## CaNaO4Sb (Pbcn, No. 60)
DFT-r2SCAN results
self-trapping energy EST for electrons: 0.31 eV
self-trapped electron level depth: 2.14 eV